{"compound": "yttrium scandium vanadium oxide YScV₂O₈", "space_group": "I-4m2, no. 119", "method": "Boltzmann equation in r2SCAN+U", "proportion of κ_lat due to intermode phonon tunnelling at 300 K (Boltzmann transport, r²SCAN+U) [%]": 24.00, "κ_L,max/κ_L,min at 300 K from the r²SCAN+U phonon BTE": 1.18, "lattice thermal conductivity along the least conductive direction at 300 K (BTE, r2SCAN+U) [W/mK]": 2.69, "average phonon linewidth-to-frequency ratio at 300 K from the Boltzmann transport equation with r2SCAN+U [%]": 5.00, "κ_l,avg at T = 300 K from r²SCAN+U [W/mK]": 2.85}